Computed values

1. tetragonal Ca₂Ir₄InSi₃ (space group P4̄m2): DFT-HSE06 enthalpy of formation -0.82 eV per atom
2. tetragonal ordered In₀.₅Ga₀.₅As (space group I4̄2d), point defect As_In: r2SCAN+rVV10 with HSE06 band edges N_unpaired (q = +2) 0.00, N_unpaired (q = +1) 1, N_unpaired (q = 0) 0.00
3. orthorhombic LiBaCeTe₃ (space group Cmcm): r2SCAN+rVV10 shifted to the HSE06 gap theoretical absorption onset energy minus bandgap 1.34 eV, direct absorption edge (α = 10 μm⁻¹) 3.37 eV, absorption coefficient at 589 nm from direct transitions 0.075 per μm, η_max of an ideal 0.5 μm thick solar cell (direct transitions only) 4.3 %
4. tetragonal V₅MoSi₂ (space group P4̄m2): DFT-r2SCAN elastic constant C11 363 GPa, elastic constant C12 143 GPa, elastic constant C13 150 GPa, elastic constant C33 348 GPa, elastic constant C44 94.6 GPa, elastic constant C66 105 GPa
5. orthorhombic BPSe₄ (space group I222): r2SCAN+rVV10 splitting of the top two valence bands 0.72 eV
6. monoclinic Cu₃SeAt (space group Cm): r2SCAN+rVV10 electric field gradient Vzz at Se 4.67 ×10²¹ V/m², EFG asymmetry parameter η at the Se site 0.06, electric field gradient Vzz at At 70.8 ×10²¹ V/m², EFG asymmetry parameter η at the At site 0.94
7. triclinic C₁₈H₂₄I₂ (space group P1̄): r2SCAN+rVV10 electron effective mass m* 2.80 m₀
8. InGeTaS5 (space group P-1), (101) surface, ending in 3 S over InS2, from the bulk band edges: DFT-r2SCAN surface electron affinity 5.44 eV
9. tetragonal NaPdPS₄ (space group I4/mcm): r2SCAN with spin–orbit coupling (remark: The undoped crystal's own electrons and holes change the coefficient by 10 μV/K or more up to 10¹⁸ per cm³ at 900 K, and the second set's often at heavier doping and lower temperature too. Those values hang on the gap, and on giving electrons and holes the same relaxation time. r2SCAN usually makes a gap too narrow. HSE06 gives these bands a gap of 2.25 eV) ratio of a-axis electrical conductivity to relaxation time at 900 K without doping 0.0017 ×10¹⁸ per Ω m s, undoped conductivity σ along lattice vector c divided by scattering time τ at 900 K 0.0047 ×10¹⁸ per Ω m s
10. tetragonal DyAgTe₂ (space group P4̄2₁m): DFT-r2SCAN NLO coefficient d_powder 2.65 pm/V, d_max for E(2ω) ∥ E(ω) 3.62 pm/V, Miller coefficient 0.004 pm/V
11. cubic Y₄Ge₃ (space group I4̄3d): DFT-r2SCAN ρ 5.50 g/cc, ΔE vs. competing phases -33 meV atom⁻¹, atomisation energy per atom 5.03 eV per atom, N(EF) 0.05 per eV per atom
12. tetragonal TaNbO (space group P4mm): r2SCAN+D3(BJ) theoretical Eg 0.00 eV